DFT (r2SCAN) gives Ta3V2W (space group Cmmm) a n(Ta 5d) per atom summed over filled states of 4.1, a normalized first moment of the occupied Ta 5d projected density of states about EF of -2.02 eV, a n(V 3d) per atom summed over filled states of 3.9, a normalized first moment of the occupied V 3d projected density of states about EF of -1.45 eV, a n(W 5d) per atom summed over filled states of 5.1 and a normalized first moment of the occupied W 5d projected density of states about EF of -2.11 eV.

HSE12 gives Sr2Ag2PSb (space group P-6m2) (at 2 GPa) a computed electronic band gap of 0.59 eV.

DFT (r2SCAN) gives CrMn2Pt (space group Fm-3m) (remark: doubtful: the run may have ended in a false, metastable or unconverged electronic or spin state) a C12 of 125.2 GPa, a C44 of 96.96 GPa and a largest local magnetic moment (spin contribution) of 4.077 Bohr magnetons.

r2SCAN+rVV10 predicts that Bi2Sn2Se5 (space group P-3m1) has an energy spacing of the two uppermost valence bands of 0.37 eV.